Simulation summary

## PdTe–4H-SiC(000-1) interface
r2SCAN with HSE06 band edges results
remark: this method failed its lab check
Schottky barrier height for electrons: 1.86 eV
Schottky barrier height for holes: 1.28 eV

## IrSiS [P21/c], electrons
HSE06 with spin–orbit coupling results
Seebeck coefficient (1e+18 cm⁻³ doping, 300 K): -628 uV/K
Seebeck coefficient (1e+19 cm⁻³ doping, 300 K): -430 uV/K
Seebeck coefficient (1e+20 cm⁻³ doping, 300 K): -238 uV/K
Seebeck coefficient (1e+21 cm⁻³ doping, 300 K): -78 uV/K

## CaLa2PtO6 [P2_1/c, No. 14]
r²SCAN results
root-mean-square displacement of Ca along one axis at 0 K: 0.043 angstrom
root-mean-square displacement of La along one axis at 0 K: 0.034 angstrom
root-mean-square displacement of Pt along one axis at 0 K: 0.025 angstrom
root-mean-square displacement of O along one axis at 0 K: 0.059 angstrom

## 1T-HfSe2, V_Se center
HSE results
remark: further charges may be stable
trap level E_t − E_v (+1/+2): 1.12 eV
trap depth E_c − E_t (+1/+2): 0.05 eV
trap level E_t − E_v (0/+1): 1.16 eV
trap depth E_c − E_t (0/+1): 0.01 eV